DFT-r2SCAN predicts that orthorhombic ZnLa6Si2 (Immm) has an absorption of a small sphere in water (400 to 700 nm) of 19 μm²/μm³ and an absorption of a small sphere in water (700 to 1350 nm) of 4.9 μm²/μm³.

DFT-r2SCAN gives Hf2TiAgN (P4/mmm) an absorption of a small sphere in water (400 to 700 nm) of 14 μm²/μm³ and an absorption of a small sphere in water (700 to 1350 nm) of 4.4 μm²/μm³.

DFT-r2SCAN predicts that orthorhombic Pd6Mg2P (Immm) has an absorption of a small sphere in water (400 to 700 nm) of 23 μm²/μm³ and an absorption of a small sphere in water (700 to 1350 nm) of 5.1 μm²/μm³.

DFT-r2SCAN gives hexagonal V6BP2 (P-62m) an absorption of a small sphere in water (400 to 700 nm) of 11 μm²/μm³ and an absorption of a small sphere in water (700 to 1350 nm) of 3.3 μm²/μm³.

DFT-r2SCAN predicts that orthorhombic Nb2TaGe6 (C222) has an absorption of a small sphere in water (400 to 700 nm) of 7.5 μm²/μm³ and an absorption of a small sphere in water (700 to 1350 nm) of 3.4 μm²/μm³.

DFT-r2SCAN gives tetragonal Hf3Mg (I4/mmm) an absorption of a small sphere in water (400 to 700 nm) of 16 μm²/μm³ and an absorption of a small sphere in water (700 to 1350 nm) of 4.3 μm²/μm³.

r2SCAN+rVV10 predicts that orthorhombic W2NbTaS8 (Pmm2) has an absorption of a small sphere in water (400 to 700 nm) of 2.8 μm²/μm³ and an absorption of a small sphere in water (700 to 1350 nm) of 5.4 μm²/μm³.

DFT-r2SCAN predicts that orthorhombic Pt4CeP2 (Pnma) has an absorption of a small sphere in water (400 to 700 nm) of 15 μm²/μm³ and an absorption of a small sphere in water (700 to 1350 nm) of 5.6 μm²/μm³.